DFT results

crystal, symmetry, functional, remark, result
Mo3(P2O7)2, "P1, #1", r2SCAN+U, -, total magnetic moment 0.00 μB per formula unit
Ca4Y6ZnGe6 (calcium yttrium zinc germanide), "P-31m, #162", DFT (r2SCAN), -, net magnetic moment 0.00 μB per formula unit
Ba2Ce2U3O11, R-3m, r2SCAN+U, the magnetic order is undecided, magnetic moment 8.00 μB per formula unit
NdNiAl2 intermetallic, "Cmcm, #63", DFT (r2SCAN), 4f moments left out, total magnetic moment per formula unit 0.00 μB
VHfS4 (vanadium hafnium sulfide), "P-6m2, #187", rVV10, another spin order may be lower, magnetic moment 0.90 μB/formula unit
Ca4Rh9Pb3B2 (calcium rhodium lead boride), "P-6m2, #187", DFT (r2SCAN), -, magnetic moment 0.00 μB/formula unit
CoPtRu6Si8 (cobalt platinum ruthenium silicide), "Pm, #6", AM05, -, total spin moment 0.46 μB per formula unit
L10 NiFe, P4/mmm, WC, -, magnetic moment 3.12 μB/formula unit